## Mg<sub>2</sub>TeS (I-42d, #122)
r2SCAN results
CBM shift per unit temperature at room temperature excluding lattice expansion: -0.40 meV/K
zero-point shift ΔE<sub>CBM</sub> excluding lattice expansion: -64 meV
fixed-lattice ΔE<sub>CBM</sub>(300 K): -150 meV

## Ge3SiC4 (P-6m2), +2% uniaxial strain along [11-20], other dimensions held
rev-vdW-DF2 results
theoretical E<sub>g</sub>^dir: 1.320 eV

## delta-GeS<sub>2</sub> (I4<sub>1</sub>/acd, #142), antimony-on-germanium substitution, in the growth that favours it most
r2SCAN+rVV10 with HSE06 band edges results
ΔH<sub>f</sub> (E<sub>F</sub> = E<sub>VBM</sub> + E<sub>g</sub>/2): 1.41 eV

## In<sub>2</sub>SnBi (P4/mmm, #123)
r2SCAN+rVV10 results
CIE 1976 lightness: 91
CIELAB a* (+ red, − green): -2
CIE 1976 b* coordinate: -1
chroma in the CIE L*a*b* colour space: 2

## CaMn<sub>2</sub>(PO<sub>4</sub>)<sub>2</sub> (C2/c, #15)
r2SCAN+U results
m<sub>h</sub>* (8° from a): 24 m_0

## MoPt<sub>12</sub>Ga<sub>3</sub> (P4/mmm, #123)
r2SCAN results
rigidity modulus: 81.9 GPa
Young's modulus: 221 GPa
ν: 0.35
density: 18.3 g/cm^3
bulk modulus: 243 GPa
A^U: 0.14

## LiYb(CO<sub>3</sub>)<sub>2</sub> (C2/c, #15)
r2SCAN results
electron DOS effective mass: 32 m_0
N<sub>C</sub> (300 K): 4.6e+21 cm^-3
hole effective mass m<sub>p</sub>*: 3.8 m_0
hole density-of-states effective mass: 3.6 m_0
effective density of states in the valence band at room temperature: 1.7e+20 cm^-3
energy separation to the next valence band of the same spin: 0.15 eV

## Ca<sub>3</sub>Y<sub>5</sub>Se<sub>8</sub> (R-3m, #166)
r2SCAN results
unscreened free-carrier plasma energy ħω_p: 4.28 eV
lowest of the three principal unscreened plasma energies: 3.99 eV
lowest-energy plasmon: 2.19 eV
width of the transparent window on the high-energy side of the plasmon: 0.00 eV
plasmonic figure of merit −ε′/ε″ at 633 nm: 0.90
solar absorptance of an opaque sample: 45 %

## SrPt<sub>2</sub>As<sub>2</sub> (P4/nmm, #129)
r2SCAN results
density: 10.4 g/cm^3

## Zr<sub>3</sub>PtNiAgAl<sub>3</sub> (P-62m, #189)
PBEsol+DMFT results
theoretical bandgap: 0.00 eV

## Hf<sub>2</sub>NbN<sub>3</sub> (C2/m, #12)
r2SCAN results
hafnium 5d occupation number per atom: 2.3
occupied Hf 5d band centre relative to E<sub>F</sub>: -5.18 eV
niobium 4d occupation number per atom: 3.7
occupied Nb 4d band centre relative to E<sub>F</sub>: -3.71 eV
nitrogen 2p occupation number per atom: 4.1
occupied N 2p band centre relative to E<sub>F</sub>: -5.99 eV

## AgNbO<sub>3</sub>/Ba<sub>0.5</sub>Ca<sub>0.5</sub>TiO<sub>3</sub> heterojunction, coherently strained to (001)-oriented SrTiO<sub>3</sub>
a dielectric-dependent hybrid + spin-orbit coupling results
VBO (AgNbO<sub>3</sub> relative to Ba<sub>0.5</sub>Ca<sub>0.5</sub>TiO<sub>3</sub>): 0.651 eV
theoretical E<sub>g</sub>(AgNbO<sub>3</sub>): 2.178 eV
theoretical E<sub>g</sub>(Ba<sub>0.5</sub>Ca<sub>0.5</sub>TiO<sub>3</sub>): 3.390 eV

## CaSc<sub>2</sub>S<sub>4</sub> (Pnma, #62), at 600 K
r2SCAN results
phononic part of the thermal conductivity for heat flow along the crystallographic a axis: 1.2 W m⁻¹ K⁻¹
lattice thermal conductivity κ<sub>l</sub> in the b direction: 2.7 W m⁻¹ K⁻¹
κ<sub>lat</sub> (c axis): 1.6 W m⁻¹ K⁻¹

## Ba<sub>6</sub>ZrO<sub>8</sub> (I4/mmm, #139)
r2SCAN results
density: 5.88 g/cm^3
energy relative to the most stable decomposition products: 24 meV atom⁻¹
energy of cohesion: 5.73 eV per atom

## Cu<sub>2</sub>CdMnS<sub>4</sub> (I-42m, #121)
r2SCAN results
unscreened free-carrier plasma energy ħω_p: 2.19 eV
lowest of the three principal unscreened plasma energies: 2.05 eV
lowest-energy plasmon: 1.61 eV
width of the transparent window on the high-energy side of the plasmon: 0.73 eV
solar absorptance of an opaque sample: 62 %
visible light transmission (VLT) through a 10 nm film: 86 %

## LiDyRhSb (F-43m, #216)
r2SCAN results
average volume per atom: 18.0 Å^3/atom

## CuAuIn<sub>2</sub>S<sub>4</sub> (Fmm2, #42)
r2SCAN results
remark: signs depend on the cell's orientation
ionic Pockels coefficient r42: -4.40 pm/V
ionic Pockels coefficient r33: -2.71 pm/V
ionic Pockels coefficient r51: 1.55 pm/V
ionic Pockels coefficient r23: -1.82 pm/V
ionic Pockels coefficient r13: -0.43 pm/V

## Nb<sub>3</sub>V (Cmcm, #63)
r2SCAN results
average volume per atom: 17.2 Å^3/atom

## UNpO<sub>5</sub> (C2/c, #15)
r2SCAN+U results
uranium 6d occupation number per atom: 1.5
barycentre of the filled part of the U 6d band referenced to the valence band edge E<sub>v</sub>: -4.15 eV
uranium 5f occupation number per atom: 2.6
barycentre of the filled part of the U 5f band referenced to the valence band edge E<sub>v</sub>: -1.70 eV
neptunium 6d occupation number per atom: 1.5
barycentre of the filled part of the Np 6d band referenced to the valence band edge E<sub>v</sub>: -4.35 eV

## ZnCo<sub>3</sub>N<sub>4</sub> (P-43m, #215)
r2SCAN results
heat of formation: 0.21 eV per atom

## CrRhP (Pnma)
r2SCAN results
m(P): 0.00 μB

## CsBiZn2Cl8 (R-3)
r2SCAN+rVV10 shifted to the HSE06 gap results
n(0): 1.88
ε<sub>∞</sub>: 3.53
refractive index at 589 nm: 1.93
optical birefringence (λ → ∞): 0.011
Δn at 589 nm: 0.013
Abbe number: 25

## monolayer GeBi<sub>2</sub>Te<sub>4</sub> stacked on monolayer BiTeCl
r2SCAN+rVV10 results
remark: unreliable, as it has next to no gap
interface binding energy: 10.89 meV/Å²
interlayer separation: 3.435 Å
interface dipole barrier: -0.067 eV

## Ba2NdSbO6 (Fm-3m)
r2SCAN results
mean Bader charge on barium atoms: 1.59 e
mean Bader charge on neodymium atoms: 2.17 e
mean Bader charge on antimony atoms: 3.05 e
mean Bader charge on oxygen atoms: -1.40 e